Computed values

formula & space group & functional & remark & magnetic moment [μB per formula unit] \\
\hline
MnGa₂SO₃ & P1, triclinic & HSE06 & not the ground state & 5.00 \\
LiTaIrGa & F-43m & r2SCAN+rVV10 & - & 0.00 \\
Ba₇SrTi₈O₂₄ & I4mm, tetragonal & r2SCAN & - & 0.00 \\
FeCoB₃ & Cmcm, orthorhombic & r2SCAN & - & 2.92 \\
orthorhombic LiO₂ & - & r2SCAN & - & 0.00 \\
Mn3P & I-4 & PBEsol & other calculations of this phase find no net moment & 0.84 \\
LuCo2In & Pmma & r2SCAN & another spin order may be lower & 3.15 \\
Cu16In7BO32 & C2 & r2SCAN+U & the magnetic order is undecided & 0.00 \\
SrCaAsCl & R3̄m, rhombohedral & r2SCAN+rVV10 & - & 0.00 \\
CdMnO3 & I4/mcm & PBE & - & 0.00 \\
ScNbF₇ & Imm2, orthorhombic & r2SCAN+rVV10 & - & 0.00 \\
La₂MnCoSi₂ & P4̄m2, tetragonal & PW91 & another spin order may be lower & 0.94 \\
GdTl₃ & Pm3̄m, cubic & PBE & other calculations of this phase find no net moment & 7.01 \\
LiAlSi₃ & P3m1, trigonal & r2SCAN & - & 0.00 \\
ZrGeTe & P3̄m1, trigonal & PBE & - & 0.00 \\
Y₂RuO₆ & P2₁/c, monoclinic & r2SCAN & - & 0.00 \\